Q: What does r2SCAN give for Ba2AlTeO6 (R-3m)?
A: The calculated lowest direct bandgap is 3.19 eV and the calculated E_g (with SOC) is 2.76 eV.

Task: estimate the r2SCAN+rVV10 result for Na2CrSbTe4 (P2/m).
Answer: tellurium 5s band centre (filled states only, valence band top at zero) -11.12 eV, number of electrons in occupied 5p states per Te atom 4.7 and tellurium 5p band centre (filled states only, valence band top at zero) -2.59 eV